Crystal & Symmetry & Theory & Result \\
\hline
SrCaTe$_{2}$ & No. 160 & MS0 & volume of the conventional unit cell (hexagonal axes) 430.1 Å³; number of formula units Z 3; volume per atom 35.85 Å³ \\
Sr$_{2}$Bi$_{2}$O$_{7}$ & No. 74 & DFT (r2SCAN) & cell volume V (Z = 4) 666.6 Å³; volume per atom 15.15 Å³ \\
CuMg$_{2}$AlS$_{4}$ & No. 82 & DFT (r2SCAN) & cell volume V (Z = 2) 327.0 Å³; volume per atom 20.44 Å³ \\
K$_{8}$Li$_{4}$Ba$_{3}$Ni$_{3}$As$_{6}$S$_{6}$ & No. 51 & DFT (r2SCAN) & unit cell volume 1529 Å³; number of formula units Z 2; volume per atom 25.49 Å³ \\
KClF$_{6}$ & No. 166 & hybrid DFT (HSE06) & unit-cell volume (hexagonal axes) 378.7 Å³; number of formula units Z 3; volume per atom 15.78 Å³ \\
Sc$_{3}$HfSi$_{4}$O$_{13}$N & No. 10 & DFT (r2SCAN) & unit-cell volume (Z = 2) 511.7 Å³ \\
C14 HfFe$_{2}$ & No. 194 & DFT (r2SCAN) & volume of the conventional unit cell (Z = 4) 173.3 Å³ \\
wurtzite aluminum antimonide & - & PET-OMat-S (machine-learned potential) & volume of the conventional unit cell 120.9 Å³; number of formula units Z 2 \\
zinc-blende gallium nitride & No. 216 & MACE-MPA-0 (machine-learned potential) & volume of the conventional unit cell (Z = 4) 93.44 Å³ \\
MnCoCuPb & F-43m & DFT (PBEsol) & volume of the unit cell (Z = 4) 227.6 Å³ \\
Th$_{2}$AlH$_{4}$ & No. 140 & DFT (r2SCAN) & cell volume 380.0 Å³; number of formula units Z 4; volume per atom 13.57 Å³ \\
Ta6CuP2 & P-62m & DFT-LDA & conventional cell volume (Z = 1) 137.0 Å³; volume per atom 15.22 Å³ \\
RbKO & No. 166 & vdW-DF3-opt2 & unit cell volume (hexagonal axes, Z = 6) 420.7 Å³ \\
Mn3Co4Ga & P4/mmm & DFT (r2SCAN) & volume of the conventional unit cell 91.44 Å³; number of formula units Z 1; volume per atom 11.43 Å³ \\
α-lithium hexafluoroaluminate & - & r²SCAN+rVV10 & cell volume 369.6 Å³; number of formula units Z 4 \\
Cu3Au-type TiIr$_{3}$ & - & DFT (r2SCAN) & unit-cell volume 57.08 Å³; number of atoms in the cell 4 \\
CsSmCdSe$_{3}$ & No. 63 & DFT (r2SCAN) & volume of the unit cell 790.6 Å³; number of atoms in the cell 24 \\
CuAlCr$_{4}$S$_{8}$ & No. 216 & PET-OMat-S (machine-learned potential) & cell volume (Z = 4) 985.9 Å³; volume per atom 17.61 Å³ \\
LaHfNbO$_{5}$ & No. 36 & DFT (r2SCAN) & volume of the conventional unit cell 869.1 Å³; number of atoms in the cell 64 \\
Na$_{2}$CuBi & No. 63 & r²SCAN50+SOC & conventional cell volume (Z = 4) 410.5 Å³ \\
Sb$_{2}$Se$_{2}$Te & No. 12 & DFT-LDA & volume of the conventional unit cell 273.1 Å³; number of formula units Z 2 \\
CaRh$_{3}$GeSi & No. 187 & DFT (r2SCAN) & unit cell volume (6 atoms) 99.48 Å³ \\
Na$_{2}$SrMg(PO$_{4}$)$_{2}$ & No. 14 & DFT (r2SCAN) & unit cell volume 647.4 Å³; number of formula units Z 4 \\
LiFeF$_{4}$ & No. 18 & r²SCAN+U & unit cell volume (Z = 2) 130.3 Å³ \\
Ag3Ga(PO4)2 & C2/m & DFT (r2SCAN) & volume of the unit cell (Z = 2) 330.4 Å³ \\
HfTaNbC$_{3}$ & No. 156 & DFT (PBEsol) & cell volume V 68.14 Å³; number of formula units Z 1 \\
D022 Mn$_{3}$Ga & No. 139 & revPBE & unit cell volume (8 atoms) 106.6 Å³ \\
Ti$_{2}$Pd$_{2}$GeSi & No. 160 & DFT-LDA & volume of the conventional unit cell (hexagonal axes) 292.6 Å³; number of atoms in the cell 18 \\
MgCu$_{4}$In & No. 216 & DFT (r2SCAN) & unit cell volume 341.2 Å³; number of atoms in the cell 24 \\
NbS$_{2}$Cl$_{2}$ & No. 12 & DFT (r2SCAN) & volume of the conventional unit cell (Z = 4) 460.4 Å³; volume per atom 23.02 Å³ \\
InScZnO$_{4}$ & No. 160 & DFT (PBEsol) & unit-cell volume (hexagonal axes, Z = 3) 264.6 Å³ \\
Ca$_{2}$ZrHfO$_{6}$ & No. 160 & MACE-MPA-0 (machine-learned potential) & unit cell volume (hexagonal axes) 432.5 Å³; number of formula units Z 3 \\